Calculated properties

spinel MgCo2O4, temperature: 300 K by r2SCAN+U -> median free path (heat carriers) 220 nm, median speed (heat carriers) 4.5 km/s, median lifetime (heat carriers) 36 ps
Mg2ScCr3S8 (R-3m, rhombohedral), temperature: 600 K by r²SCAN -> median free path (heat carriers) 64 nm, median speed (heat carriers) 3.3 km/s, median lifetime (heat carriers) 16 ps